Computed values

In3GaSn3 (space group #2), 119Sn nuclear gamma resonance (NGR) spectrum by r2SCAN meta-GGA -> mean isomer shift δ with respect to CaSnO3 or SnO2 2.47 mm/s
SrMg6Sn6 (space group #71), 119Sn nuclear gamma resonance (NGR) spectrum by r2SCAN meta-GGA -> mean isomer shift δ with respect to CaSnO3 or SnO2 2.29 mm/s